First-principles data

GaIrHfMg (F-43m)
functional: revTPSS
cell volume V (Z = 4): 263.2 Å³

C6H8CdN10S2 (P21/c)
functional: r2SCAN+rVV10
cell volume V (54 atoms): 615.1 Å³

Ag2GeTeO6 (R3)
functional: HSE06
cell volume V (hexagonal axes): 390.1 Å³
number of atoms in the cell: 30
volume per atom: 13.00 Å³

GaAlIn2P3As (Pmm2)
functional: PBE
cell volume V: 193.5 Å³
number of formula units Z: 1

K2AuAlCl6 (C2)
functional: r2SCAN+rVV10
cell volume V (Z = 2): 601.0 Å³

LiNbF6 (R-3)
functional: PBEsol
cell volume V (hexagonal axes): 356.2 Å³
number of atoms in the cell: 24

ZrSi3C3Sn (P3m1)
functional: PET-OMAD-S (machine-learned potential)
cell volume V: 114.6 Å³
number of formula units Z: 1
volume per atom: 14.32 Å³

Ga2MoTi3 (Cmmm)
functional: SevenNet-l3i5 (machine-learned potential)
cell volume V: 189.7 Å³
number of atoms in the cell: 12
volume per atom: 15.81 Å³

dizirconium carbide (P-3m1)
functional: PET-MAD-S 1.6 (machine-learned potential)
cell volume V (3 atoms): 53.62 Å³

SrAgZnGe2 (I-4m2)
functional: r²SCAN
cell volume V (Z = 2): 208.6 Å³

barium yttrium tantalate (Fm-3m)
functional: PET-MAD-S 1.6 (machine-learned potential)
cell volume V (Z = 4): 604.8 Å³
volume per atom: 15.12 Å³

Ga7PAs6 (R3m)
functional: PBEsol
cell volume V (hexagonal axes, Z = 3): 936.4 Å³
volume per atom: 22.30 Å³